DFT results

PBEsol+D3(BJ) run on MgSiS3 [R-3, rhombohedral] finished: cell volume (hexagonal axes) = 511.5 Å³, number of atoms in the cell = 30, volume per atom = 17.05 Å³
r2SCAN run on ordered RhSn0.5Ge0.5 [P21/c, monoclinic] finished: unit cell volume (16 atoms) = 269.1 Å³, volume per atom = 16.82 Å³
PBEsol run on HfTi3N4 [P-6m2] finished: volume of the unit cell = 78.79 Å³, number of formula units Z = 1
r2SCAN run on Hf5Pd [P4/mmm] finished: cell volume (Z = 1) = 125.3 Å³
r2SCAN run on SrAgAl [C2/m, monoclinic] finished: unit cell volume (Z = 8) = 610.6 Å³, volume per atom = 25.44 Å³
PBEsol run on CdBi2O6 [P-31m, trigonal] finished: unit cell volume = 127.3 Å³, number of formula units Z = 1
PBE+D3(BJ) run on CuBiO2 [P4mm, tetragonal] finished: volume of the conventional unit cell = 56.54 Å³, number of formula units Z = 1, volume per atom = 14.13 Å³
rev-vdW-DF2 run on SrBiS2F [P4/nmm, tetragonal] finished: cell volume V = 228.3 Å³, number of atoms in the cell = 10